crystal	symmetry	case	theory	result
IrGa$_{2}$	Fm-3m	-	OFR2	N(E) within ~0.2 eV of E$_{F}$ 0.427 states/eV per atom; Fermi-surface average of v$_{F}$ 8.694 10⁵ m/s
B2 VRu	-	+3% axial strain in the [111] direction	GW (G0W0@PBEsol)	N(E) within ~0.2 eV of E$_{F}$ 1.729 states/eV per atom; Fermi-surface average of v$_{F}$ 2.593 10⁵ m/s
Ag4Cu5	P-1	(001) surface, 11.6 Å film	GGA-PBEsol	N(E) within ~0.2 eV of E$_{F}$ 0.299 states/eV per atom
fluorite-type AuIn$_{2}$	-	+0.75% axial strain in the [111] direction	HISS	N(E) within ~0.2 eV of E$_{F}$ 0.293 states/eV per atom; Fermi-surface average of v$_{F}$ 14.25 10⁵ m/s
molybdenum monoboride	I4$_{1}$/amd	-	HISS	N(E) within ~0.2 eV of E$_{F}$ 0.267 states/eV per atom
Ba$_{5}$In	P4/mmm	-	HSE	N(E) within ~0.2 eV of E$_{F}$ 1.179 states/eV per atom; Hill shear modulus 7.32 GPa; Young's modulus E in the Hill approximation 17.79 GPa; C$_{11}$ 25.24 GPa; C$_{12}$ 0.96 GPa; C$_{13}$ 6.86 GPa
iron(11-20) surface	P6/mmm	5.7 Å thick layer	r²SCAN	N(E) within ~0.2 eV of E$_{F}$ 0.977 states/eV per atom; electron spin polarization in an energy window around E$_{F}$ -71.62 %; highest spin moment of any atom 2.987 μB
FePd2Ni6	C2/m	-	GGA-PBEsol	N(E) within ~0.2 eV of E$_{F}$ 1.132 states/eV per atom; electron spin polarization in an energy window around E$_{F}$ -71.86 %; highest spin moment of any atom 2.943 μB